cubic Rh2Ge (Fm-3m, No. 225) was studied in r2SCAN, where its reflectance trough wavelength equals 410 nm and its R_min at the reflectivity dip equals 31 %.
Co3Al3Si (R-3m) was studied in r2SCAN, where its EFG Vzz (Co) equals -2.07 ×10²¹ V/m², its ηQ(Co) equals 0.95, its unsigned quadrupole coupling constant (QCC) of Co equals 21.0 MHz, its highest Co NQR frequency equals 4.07 MHz, its EFG Vzz (Al) equals 3.28 ×10²¹ V/m² and its ηQ(Al) equals 0.50.
Within r2SCAN, CoAsS (P213) (remark: signs depend on the cell's orientation) is found to have an electronic term of the EO tensor element r41 of 0.12 pm/V.
Within PBE0, Al on Zn's site next to interstitial H in wurtzite ZnO (P63mc) (remark: at or just beyond a band edge in HSE06) is found to have a transition level (+2/0) above Ev of 3.07 eV and a transition level (+2/0) below Ec of 0.14 eV.
tetragonal LaPd2B2C (I4/mmm, No. 139) was studied in r2SCAN, where its B–C nearest-neighbor distance equals 1.48 Å, its Pd–B nearest-neighbor distance equals 2.26 Å and its La–C nearest-neighbor distance equals 2.80 Å.
tetragonal IrPd3Al2Bi (P4/nmm, No. 129) was studied in PBEsol, where its formation energy from the elements equals -0.68 eV/atom.
Within HSE06, F on O's site in SrCa3Hf4O12 (Pm) (site 1b at 0.09 0.5 0.49) is found to have a donor level (+1/0) above Ev of 6.06 eV, a donor level (+1/0) below Ec of 0.01 eV, an acceptor level (0/−1) above Ev of 6.07 eV and an acceptor level (0/−1) below Ec of 0.00 eV.
ZnAlON (Pmc21) was studied in GW (G0W0 from r²SCAN), where its theoretical minimum direct band gap equals 4.50 eV, its Z_VBM equals 0.78, its renormalisation factor Z at the conduction-band minimum equals 0.83, its theoretical E_gap with SO coupling equals 4.03 eV and its theoretical lowest direct energy gap with spin–orbit effects equals 4.50 eV.
trigonal SrRuTeO6 (P312, No. 149) was studied in r2SCAN, where its specific heat at constant volume at 298 K equals 0.412 J g⁻¹ K⁻¹.
a film of AgGaSe2(101) (I-42d) on Ga2Te5(100) (I4/m) was studied in r²SCAN+rVV10 with HSE06 band edges, where its valence band step from Ga2Te5 to AgGaSe2 equals 0.33 eV and its conduction band step from Ga2Te5 to AgGaSe2 equals 0.23 eV.
tetragonal Ni5Co2Sn (I4/mmm, No. 139) was studied in LDA, where its net spin moment equals 0.58 Bohr magnetons per atom.
Within r²SCAN+U, CoSn2O5 (Cmcm) (at 600 K) is found to have a median phonon MFP for thermal transport of 22 nm, a median speed of heat-carrying phonons of 3.0 km/s and a median τ of heat-carrying phonons of 5.7 ps.
Within r²SCAN+rVV10, orthorhombic silver tricyanomethanide (Ima2, No. 46) is found to have an avg. Bader charge (Ag) of 0.75 e, an avg. Bader charge (C) of 0.81 e and an avg. Bader charge (N) of -1.33 e.
Within r²SCAN+rVV10, TlBiZnCl6 (P-31c) is found to have a Zn 3d orbital occupancy per atom of 10, a zinc 3d band centre (filled states only, valence band top at zero) of -5.51 eV, a Cl 3p orbital occupancy per atom of 5.5 and a chlorine 3p band centre (filled states only, valence band top at zero) of -2.08 eV.
Within r²SCAN+rVV10 with HSE06 band edges, a Mg(Sc) center in monoclinic YScSe3 (C2/m, No. 12) (Wyckoff position 2d (0, 0.5, 0.5)) is found to have an acceptor level (0/−1) above Ev of 0.01 eV and an acceptor level (0/−1) below Ec of 1.43 eV.
orthorhombic BaPd (Cmcm, No. 63) was studied in r2SCAN, where its ε1 at 633 nm equals 3.4 and its imaginary part of the dielectric function at 633 nm equals 12.
A Bi(In) center in 2H-indium arsenide (1 in every 18 substituted) was studied in r²SCAN+D3(BJ) (remark: doubtful: it includes the strain energy of another functional's geometry), where its energy of substitution equals 1.66 eV.
Sn2P2O7 (P-1) was studied in r²SCAN+rVV10, where its bulk/shear modulus ratio equals 1.12, its longitudinal sound velocity vL equals 3.07 km/s, its transverse speed of sound equals 1.96 km/s, its average sound velocity equals 2.16 km/s, its TD equals 258 K and its amorphous limit of the lattice thermal conductivity equals 0.63 W/(m K).
Within PBEsol, Ga3AlPSb3 (Pmm2) is found to have an average volume per atom of 26.3 A^3/atom.
A H(O) center in rhombohedral MgLa2GeO6 (R-3, No. 148) (1 in every 18 substituted) was studied in optB88-vdW (remark: doubtful: it includes the strain energy of another functional's geometry), where its energy of substitution equals 5.96 eV.
Within r²SCAN with HSE06 band edges, a H(i) center in trigonal ordered Ga0.5Al0.5N (P3m1, No. 156) (growth conditions giving the lowest defect formation energy) is found to have a formation energy at the VBM for charge state +1 of 0.07 eV, a formation energy at the VBM for charge state 0 of 3.56 eV and a formation energy at the VBM for charge state -1 of 5.57 eV.
Free holes in monoclinic NbSe2Br2 (C2/m, No. 12) was studied in HSE06+SOC, where its thermoelectric power (TEP) at 900 K with doping of 1e+18 per cubic centimetre equals 741 μV K⁻¹, its thermoelectric power (TEP) at 900 K with doping of 1e+19 per cubic centimetre equals 543 μV K⁻¹, its thermoelectric power (TEP) at 900 K with doping of 1e+20 per cubic centimetre equals 345 μV K⁻¹ and its thermoelectric power (TEP) at 900 K with doping of 1e+21 per cubic centimetre equals 146 μV K⁻¹.
Within r²SCAN+U, monoclinic La2ZnMnO6 (P21/c, No. 14) is found to have a √⟨u²⟩ per Cartesian component for La at 0 K of 0.034 Å, a √⟨u²⟩ per Cartesian component for Zn at 0 K of 0.039 Å, a √⟨u²⟩ per Cartesian component for Mn at 0 K of 0.034 Å and a √⟨u²⟩ per Cartesian component for O at 0 K of 0.058 Å.
triclinic C12H12BiI3N2 (P-1, No. 2) was studied in r²SCAN+rVV10, where its effective hole mass along a direction 11° from the a axis equals 1.3 m₀, its effective mass of holes in a direction inclined at 20° to [10−1] equals 4.4 m₀ and its mh* (7° from b*) equals 19 m₀.
Within PET-OMAD-S (machine-learned potential), HgCd3Se2Te2 (Cmm2) is found to have an average volume per atom of 31.2 A^3/atom.
Within r2SCAN, BaMn3Ge2 (P63/mmc) is found to have a bulk resistivity times mean free path along the axis where the product is largest of 30.4 ×10⁻¹⁶ Ω m² and a current spin polarisation P of 62 %.
Within r²SCAN+U, monoclinic MgGa2V3O8 (C2/m, No. 12) is found to have a Ga 4s orbital occupancy per atom of 0.5, an occupied Ga 4s band centre relative to EF of -8.62 eV, a Ga 4p orbital occupancy per atom of 0.8, an occupied Ga 4p band centre relative to EF of -6.69 eV, a V 3d orbital occupancy per atom of 3.2 and an occupied V 3d band centre relative to EF of -2.78 eV.
monoclinic Ag2Cu2CrTe4 (C2/m, No. 12) (with the lattice vectors of Na2Cu2CrTe4) was studied in HSE06, where its mean density of states in a window of roughly ±0.2 eV centred on EF equals 0.230 states/eV per atom, its spin polarisation near the Fermi level equals 7.99 % and its maximum local spin moment equals 3.543 Bohr magnetons.
tetragonal Cs3Na2Cl3IBr (I-4m2, No. 119) (with the lattice vectors of Cs3Ag2Cl3IBr) was studied in PBEsol, where its directionally averaged hole effective mass (harmonic mean) equals 0.828 m₀.
Within r2SCAN, Sr2IrZn3Ga4 (P-4m2) is found to have an EFG Vzz (Sr) of 0.99 ×10²¹ V/m², a ηQ(Sr) of 0.99, an unsigned quadrupole coupling constant (QCC) of Sr of 7.30 MHz and a highest Sr NQR frequency of 1.11 MHz.
Within r2SCAN, hexagonal Sc4InN2S (P-6m2, No. 187) is found to have an average volume per atom of 15.8 A^3/atom.
Within r2SCAN, BiCuZrS4 (Imma) (at 300 K) is found to have an upper cut-off frequency enclosing 50% of the integrated spectral thermal conductivity κ(ω) for 100 nm grains of 40 1/cm and an upper cut-off frequency enclosing 90% of the integrated spectral thermal conductivity κ(ω) for 100 nm grains of 160 1/cm.